When NaZnBi (P4/nmm, tetragonal) is calculated with DFT-r2SCAN, the unit cell volume is 155.3 Å³, the number of formula units Z is 2 and the volume per atom is 25.88 Å³.
When NbSb2O7F (Cmmm, orthorhombic) is calculated with DFT (LDA), the unit cell volume (Z = 2) is 269.5 Å³.
When C7BrF4N (Pna21, orthorhombic) is calculated with rVV10, the unit cell volume is 713.9 Å³ and the number of atoms in the cell is 52.
When tetragonal BaO2 (I4/mmm, tetragonal) is calculated with DFT-r2SCAN, the unit cell volume (6 atoms) is 99.51 Å³.
We ran DFT-HSE06 on Zn8SSe2Te5 (Pmm2, orthorhombic) and found that its unit cell volume is 419.9 Å³ and its number of formula units Z is 1.
We ran r²SCAN+rVV10 on LiPbSb2 (P4/nmm, tetragonal) and found that its unit cell volume is 208.6 Å³ and its number of atoms in the cell is 8.
When Ca5Zn4Ga (P4/mmm) is calculated with DFT-r2SCAN, the unit cell volume (Z = 1) is 244.0 Å³.
We ran PET-MAD-S 1.6 (machine-learned potential) on Al4HfZrC5 (R3m) and found that its unit cell volume (hexagonal axes, Z = 3) is 393.5 Å³.
When ZnGa4P4S (R3m, rhombohedral) is calculated with DFT-r2SCAN, the unit cell volume (hexagonal axes) is 604.9 Å³, the number of formula units Z is 3 and the volume per atom is 20.16 Å³.
When Pt12CoNi2 (I4/m, tetragonal) is calculated with DFT-PBEsol, the unit cell volume (30 atoms) is 426.8 Å³.
When Co2Ni3Cu2 (I4mm, tetragonal) is calculated with DFT-r2SCAN, the unit cell volume is 151.6 Å³ and the number of formula units Z is 2.
When Mg3La2Co2 (C2/m, monoclinic) is calculated with DFT-PBEsol, the unit cell volume is 302.9 Å³ and the number of formula units Z is 2.